| formula | space group | case | functional | result | experiment |
|---|---|---|---|---|---|
| antifluorite Na₂O | - | uniaxial [001] strain of -2% | GW (G₀W₀@PBE) | calculated minimum direct energy gap 3.718 eV | - |
| Cl4 K1 | I4₁/amd | - | r2SCAN+rVV10 | ρ 2.10 g/cm^3; cohesion energy 2.18 eV/atom; density of states at the Fermi level 0.114 per eV per atom | - |
| anatase-type SnO₂ | - | - | LDA | calculated band gap 1.86 eV | SnO2 (P42/mnm): band gap = 3.5 eV (n-type electrode) |
| Fe1 In1 N2 | Pna2₁ | - | r2SCAN | ρ 6.20 g/cm^3; formation energy with respect to competing phases 46 meV/atom; cohesion energy 4.23 eV/atom | - |
| B1 BaSe | - | - | PBEsol | hole eff. mass (directional harmonic avg.) 0.448 mₑ; GH 22.82 GPa; E_Hill 57.62 GPa; second-order elastic constant C11 93.86 GPa; second-order elastic constant C12 13.73 GPa; second-order elastic constant C44 15.36 GPa | - |
| Ag1 I3 Rb2 | P-3m1 | at the lattice parameters of K₂AgI₃ | r2SCAN | electron effective mass m* 0.33 mₑ | - |
| Mg4 N4 V1 | P-43m | +2.4% biaxial (110) strain at constant perpendicular cell length | HSE06 | highest spin moment of any atom 1.053 μ_B | - |
| Hf2Zr2C3N | R3m | - | LDA | calculated band gap 0.00 eV | - |